Computed values

Ta$_2$Ru$_3$In [P4/mmm]
functional: PET-MAD-S 1.6 (machine-learned potential)
lowest zone-centre optic mode frequency (negative when imaginary): 71.47 cm⁻¹

Ni2CuSn [I4/mmm], +2% biaxial strain in the (001) plane
functional: LDA
lowest zone-centre optic mode frequency (negative when imaginary): 154.8 cm⁻¹

TiPt$_2$S$_2$Se$_4$ [P3m1], pressure: 2 GPa
functional: rVV10
lowest zone-centre optic mode frequency (negative when imaginary): 31.19 cm⁻¹

YHg2 [P6/mmm]
functional: r²SCAN
lowest zone-centre optic mode frequency (negative when imaginary): 33.58 cm⁻¹